Simulation summary

Compound	Space group	Theory	Result
HfRuRhAl	F4̄3m	PBEsol	conventional cell volume 238.3 Å³; number of formula units Z 4
V₅Ag	Cmmm	PBEsol	conventional cell volume (12 atoms) 162.7 Å³
GaBSb2	P3m1	revPBE	conventional cell volume 99.13 Å³; number of atoms in the cell 4
pyrite-type SiP₂	Pa3̄	r²SCANh	conventional cell volume 186.1 Å³; number of formula units Z 4; volume per atom 15.51 Å³